First-principles data

When Cl on F's site in C20H10F2N2O2 in P-1 (in equilibrium with the phases into which the crystal would decompose) is calculated with r²SCAN+rVV10 with HSE06 band edges, the formation energy at the VBM for charge state 0 is 0.25 eV.
We ran r²SCAN+rVV10 on ScInSe₂ in R3̄m and found that its calculated density is 5.27 g/cm3, its ΔE vs. competing phases is 36 meV atom⁻¹ and its atomization energy per atom is 4.43 eV atom⁻¹.
We ran r2SCAN meta-GGA on NbTcP in Pnma and found that its small-sphere absorption in water over the 400–700 nm range is 10 μm²/μm³ and its small-sphere absorption in water over the 700–1350 nm range is 4.1 μm²/μm³.
When the Mg_Ca defect in CaCN₂ in R3̄m (in the growth that favours it most) is calculated with r²SCAN with HSE06 band edges, the E_form (E_F at midgap) is 0.24 eV.
When LaCeCu₂Si₂ in P6̄m2 (2 + 2 superlattice) is calculated with DFT (PBEsol), the polycrystalline longitudinal sound velocity is 4.837 km/s, the shear sound speed (polycrystalline) is 2.627 km/s and the θ_D from the mean sound velocity is 322.3 K.
When In₇SbSi₈O₂₈ (111) in C2 is calculated with r2SCAN meta-GGA, the surface energy γ is 1.02 J/m2.
We ran r2SCAN meta-GGA on La2TiPt3Ge4 in P-4m2 and found that its L* is 77, its a* coordinate in CIELAB color space is 0.00, its CIELAB b* is 7 and its colour coordinate C* (CIELAB) is 7.
When La₃BeVS₇ in P6₃ (at 300 K) is calculated with r2SCAN meta-GGA, the heat-carrier mean free path (median) is 33 nm, the median v_g (heat carriers) is 2.3 km/s and the median phonon scattering time for heat-carrying modes is 14 ps.
We ran r2SCAN meta-GGA on CaLaPdGa in F4̄3m and found that its small-sphere absorption in water over the 400–700 nm range is 23 μm²/μm³ and its small-sphere absorption in water over the 700–1350 nm range is 10 μm²/μm³.
When VAu₄ in I4/mmm (+1.5% biaxial strain in the (001) plane) is calculated with DFT (PBEsol), the density of states within about 0.2 eV of the Fermi energy is 0.636 states/eV per atom, the energy relative to the unstrained structure is 3.100 meV atom⁻¹ and the half-trace of the in-plane stress tensor (compression negative) is 2.131 GPa.
When Bi₃O₂F₅ in Pnma is calculated with r²SCAN shifted to the HSE06 gap, the long-wavelength refractive index is 1.99, the ion-clamped dielectric constant is 3.97, the n at 589 nm is 2.04, the long-wavelength Δn is 0.035, the birefringence Δn at 589 nm is 0.038 and the Abbe number (ν_d) is 31.
When amorphous Al0.8Sc0.2O1.29N0.14 on GaN is calculated with r²SCAN with hybrid band edges (remark: a learned potential made the glass; this method failed a lab check: barrier for electrons), the electron injection barrier is 2.17 eV.